formula  symmetry  functional  remark  result
cubic Ca$_2$CrH$_6$  #225  r²SCAN  -  unit cell volume (36 atoms) 371.5 Å³
orthorhombic CoO$_6$TeW  #18  r2SCAN+U+rVV10  -  unit cell volume 230.4 Å³; number of formula units Z 2
cubic CrEr$_4$Ga$_{12}$  #229  GGA-PBE  -  unit cell volume 633.4 Å³; number of formula units Z 2
hexagonal AlGaTe$_2$  #187  optB86b-vdW  -  unit cell volume 247.5 Å³; number of atoms in the cell 8
orthorhombic MoI$_2$ (molybdenum(II) iodide)  #64  LAK  -  unit cell volume 2740 Å³; number of formula units Z 24
trigonal BaMg$_2$NO$_8$P  #143  LDA  -  unit cell volume 178.8 Å³; number of formula units Z 1
hexagonal C$_4$TiW$_3$  #187  PET-OMat-S (machine-learned potential)  -  unit cell volume (8 atoms) 84.53 Å³
cubic Ga$_2$LiRu  #225  MS2  -  unit cell volume 212.7 Å³; number of formula units Z 4
orthorhombic FNPbSn  #38  LDA  -  unit cell volume 143.2 Å³; number of formula units Z 2
trigonal NbS$_8$Ta$_3$  #164  r2SCAN+D3(BJ)  -  unit cell volume 232.9 Å³; number of atoms in the cell 12; volume per atom 19.41 Å³
rhombohedral B$_{16}$Sc$_7$Zr$_6$  #166  r²SCAN  -  unit cell volume (hexagonal axes) 1099 Å³; number of formula units Z 3; volume per atom 12.63 Å³
cubic CrCsN$_2$  #227  r²SCAN  -  unit cell volume 550.4 Å³; number of atoms in the cell 32
Cr$_2$GaN MAX phase  -  r²SCAN  -  unit cell volume 93.04 Å³; number of atoms in the cell 8
CdHg4SSeTe3  Cm  optPBE-vdW  -  unit cell volume 673.8 Å³; number of formula units Z 2
orthorhombic SnSe$_2$ (stannic selenide)  #43  GGA-PBEsol  -  unit cell volume 2412 Å³; number of atoms in the cell 72
hexagonal Au$_3$O$_6$Sc$_2$Y  #193  HSE06  -  unit cell volume (Z = 2) 351.8 Å³
orthorhombic Sc$_2$Se$_3$ (scandium sesquiselenide)  #71  PET-OMat-S (machine-learned potential)  -  unit cell volume 247.6 Å³; number of atoms in the cell 10
monoclinic As$_2$Cd$_2$PSbSi$_2$  #5  MS0  -  unit cell volume 393.9 Å³; number of formula units Z 2
monoclinic C$_3$H$_5$ClN$_2$S  #14  MACE-MPA-0+D3(BJ) (machine-learned potential)  doubtful: it relaxed to a cell whose proportions differ from the given one's by over 8%  unit cell volume 612.5 Å³; number of atoms in the cell 48; volume per atom 12.76 Å³
cubic Hf$_2$NOZr$_6$  #225  r²SCAN  -  unit cell volume (Z = 4) 749.5 Å³
monoclinic Mg$_3$Se$_5$Ti  #11  r2SCAN+rVV10  -  unit cell volume 1529 Å³; number of formula units Z 8
W3MoSe8  Cmcm  GFN1-xTB (tight binding)  -  unit cell volume (48 atoms) 914.2 Å³; volume per atom 19.05 Å³
tetragonal N$_4$Na$_2$TiW  #82  MACE-MPA-0 (machine-learned potential)  -  unit cell volume 240.5 Å³; number of formula units Z 2
rhombohedral Bi$_2$Pd$_2$SSr$_3$  #166  r²SCAN  -  unit cell volume (hexagonal axes, Z = 3) 697.0 Å³